Calculated properties

r²SCAN+rVV10 shifted to the HSE06 gap run on BaBS3 (P1) finished: index of refraction at 24° to the a-axis for a wavelength of 589 nm = 2.04, refractive index at 41° from [001] at a wavelength of 589 nm = 2.30, refractive index at 589 nm in a direction 25° from the b axis = 2.46
r²SCAN+rVV10 run on MoTe2 (P-6m2, hexagonal) finished: electron effective mass = 0.70 m_0
r²SCAN+rVV10 with HSE06 band edges run on Cs2GeCl6 (Fm-3m), Al on Ge's site finished: zero-phonon line (ZPL) for electron capture at q = 0 = 1.44 eV, reorganization energy for electron capture by the q = 0 defect = 1.21 eV, mean phonon energy ħω for electron capture at q = 0 = 31 meV, lower bound on the Huang–Rhys factor S for electron capture in charge state 0 = 39.2, classical energy barrier to non-radiative electron capture by the defect in charge state 0 = 0.01 eV
HISS+SOC run on CuBOSe (Cc, monoclinic), under an applied pressure of 6 GPa finished: calculated E_g = 2.91 eV
HSE06 hybrid DFT run on Pb2In2S3Po2 (P-3m1, trigonal), under biaxial strain of +2.4% in the (0001) plane, other dimensions fixed finished: calculated smallest direct gap = 0.484 eV
SOGGA run on SiO2 (C2/m, monoclinic) finished: polycrystalline shear wave velocity = 6.144 km/s, θ_D^el = 1005 K; vs experiment: SiO2 (amorphous): transverse speed of sound 3.75 km/s (approximate), Debye temperature 495 K (from elastic constants, low-temperature limit)
r2SCAN meta-GGA run on beta-K2SO4-type Ba2SiO4 finished: 0 K compliance matrix element S11 = 8.00 1/TPa, 0 K compliance matrix element S22 = 10.3 1/TPa, 0 K compliance matrix element S33 = 10.9 1/TPa, 0 K compliance matrix element S12 = -2.55 1/TPa, 0 K compliance matrix element S13 = -2.61 1/TPa, 0 K compliance matrix element S23 = -2.93 1/TPa
r2SCAN meta-GGA run on LiPaZrS4 (Imma, orthorhombic) finished: total DOS at the Fermi energy calculated with SOC = 0.61 per eV per atom
HSE06 hybrid DFT run on Ag2Ga2SeSTe2 (C2, monoclinic) finished: ρ = 5.550 g cm⁻³, average nearest-neighbor distance ⟨d_NN⟩ = 2.480 angstrom, a = 12.81 angstrom, b lattice parameter = 6.300 angstrom, c-axis length = 6.027 angstrom, β (conventional cell) = 117.4 °
r2SCAN meta-GGA run on Na2Sc2RhO6 (C2/m, monoclinic) finished: heat of formation = -2.46 eV per atom
r2SCAN meta-GGA run on ZnGaON(100) slab (Pca21, orthorhombic), terminated by ZnGaON over ZnGaON finished: occupied surface-state level above the bulk VBM = 0.24 eV, directionally averaged tensile surface stress = -1.4 N/m
r2SCAN meta-GGA run on BaSrAg2 (Amm2, orthorhombic) finished: n(Ba 5p) per atom summed over filled states = 6.0, Ba 5p-band center vs. E_F (occupied states) = -14.36 eV, n(Ag 4d) per atom summed over filled states = 9.9, Ag 4d-band center vs. E_F (occupied states) = -5.00 eV
r²SCAN+rVV10 run on ZrTeSeS(100) slab (P21/m, monoclinic), terminated by Se over S finished: change in distance of the outermost Se atoms from the slab midplane on relaxation = 0.15 angstrom
r²SCAN+SOC run on SrAgTeF (P4/nmm, tetragonal) finished: intrinsic S_aa(900 K) = -290 uV/K, intrinsic c-axis thermopower at 900 K = -1033 uV/K
r2SCAN meta-GGA run on Ba(NH3)(BH4)2(001) slab (Pnma, orthorhombic), terminated by H over 2 H, from the bulk band edges finished: conduction band minimum below the vacuum level = 1.06 eV
r²SCAN+rVV10 run on Cd3PCl3 (P-3m1, trigonal), 300 K finished: 50% thermal conductivity accumulation frequency at 100 nm grain size = 34 1/cm, 90% thermal conductivity accumulation frequency at 100 nm grain size = 150 1/cm
r2SCAN meta-GGA run on bcc Nb (Im-3m, cubic), diffusion of Nb-site Cr via Nb vacancies finished: migration barrier for 3D diffusion = 0.88 eV, energy of the highest saddle point for an impurity jump = 0.88 eV, activation energy of diffusion = 3.50 eV, vacancy formation energy (E_vf) = 2.82 eV, E_b (solute–vacancy, positive = attractive) = 0.20 eV; vs experiment: Nb (phase not stated): activation energy of diffusion 83.5 kcal/mol (single crystal, for Cr, 1216 to 1708 K, radiotracer)
r²SCAN+rVV10 run on SrB2Se6 (Cmc21, orthorhombic) finished: electric field gradient V_zz at Sr = -2.62 ×10²¹ V/m², asymmetry parameter η of the Sr EFG tensor = 0.23, abs(C_Q) for Sr = 19.3 MHz, highest ν_NQR(Sr) = 3.20 MHz, electric field gradient V_zz at B = -0.29 ×10²¹ V/m², asymmetry parameter η of the B EFG tensor = 0.84
r²SCAN+rVV10 run on Pnma NiSi(001) on P-3m1 CaMg2Sb2(10-11) (remark: this method failed a lab check: work of separation) finished: separation work = 1.15 J/m²
r2SCAN meta-GGA run on Co5Ga6(112) slab (Immm, orthorhombic) finished: surface energy σ = 1.63 J/m²
r²SCAN+U+rVV10 run on K3CrBr6 (P21/c, monoclinic) finished: magnetic moment on the chromium atom = 2.91 Bohr magnetons
r2SCAN meta-GGA run on TiRu4Sn3 (I4/mmm, tetragonal) finished: mean Bader effective charge Q_B of Ti = 1.48 e, mean Bader effective charge Q_B of Ru = -0.82 e, mean Bader effective charge Q_B of Sn = 0.60 e
r2SCAN meta-GGA run on Sr5Sn2 (C2/c, monoclinic) finished: plasma frequency = 0.66 eV, square root of the mean-square Fermi velocity = 1.57 ×10⁵ m/s, bulk resistivity × electron mean free path = 206 ×10⁻¹⁶ Ω m², ω_p,min = 0.60 eV, ħω_p (max) = 0.73 eV, ρλ product along the best axis = 186 ×10⁻¹⁶ Ω m²
r2SCAN meta-GGA run on HfZrSn4 (Amm2, orthorhombic) finished: imaginary part of the dielectric constant due to interband transitions at 3 eV = 23, imaginary part of the dielectric constant due to interband transitions at 5 eV = 13